First-principles data

r2SCAN gives V2MoCr [P4/mmm, tetragonal] a real dielectric function ε_1(633 nm) of 7.9 and an absorptive part ε_2 of the complex permittivity for 633 nm light of 33.
r2SCAN gives Cs2UO2Cl4 (caesium uranyl chloride) [C2/m, monoclinic] ((010) biaxial strain, ε = +4.5%) a wavenumber of the lowest-lying optical phonon at the Brillouin zone centre (negative if imaginary) of 25.66 cm-1, an average high-frequency dielectric constant of 2.651 and an isotropically averaged refractive index n(λ → ∞) of 1.628. Measurements on unstrained Cs2UO2Cl4 (C2/m) find a refractive index of 1.695 (at 589 nm, greatest principal value).
HSE06 gives Ga4TiO8 [C2/m, monoclinic] a calculated bandgap of 4.26 eV.
PBE0 gives C on N's site next to interstitial H in wurtzite AlN [P63mc] (remark: C_N–H_i(+4) may not be converged) a transition level (+4/+1) above E_v of 0.54 eV.
r2SCAN + spin-orbit coupling gives electrons in Hf2Pd2InBi [I-42d, tetragonal] (remark: The undoped crystal's own electrons and holes change the coefficient by 10 μV/K or more up to 10¹⁹ per cm³ at 600 K and up to 10²⁰ at 900 K, and the second set's often at heavier doping and lower temperature too. Those values hang on the gap, and on giving electrons and holes the same relaxation time. HSE06 gives these bands a gap of 0.46 eV) an absolute Seebeck coefficient S(T = 300 K) at doping level N = 1e+18 cm⁻³ of -528 uV/K, an absolute Seebeck coefficient S(T = 300 K) at doping level N = 1e+19 cm⁻³ of -335 uV/K, an absolute Seebeck coefficient S(T = 300 K) at doping level N = 1e+20 cm⁻³ of -162 uV/K and an absolute Seebeck coefficient S(T = 300 K) at doping level N = 1e+21 cm⁻³ of -41 uV/K.
r2SCAN predicts that TiRu2RhAl2 [Cmmm, orthorhombic] (uniaxially strained by +2.4% along [010], zero transverse strain) has a DOS within ~0.2 eV of E_F of 0.357 states/eV per atom, an energy difference ΔE with respect to the unstrained lattice of 8.932 meV per atom and a uniaxial normal stress (compression negative) of 8.502 GPa.
r2SCAN+U predicts that Cs3Tl2PuO6 [C2/m, monoclinic] has an energy above hull (E_hull) of 83 meV per atom and a density of 7.16 g/cm3.
r2SCAN+rVV10 predicts that glassy Si24.1O57.4Na18.5 (remark: a learned potential made the glass; this method failed its lab check; its conductivities tend to be low) has a κ_AF at 300 K of 0.800 W m⁻¹ K⁻¹ and a D_th at 300 K of 0.400 mm²/s.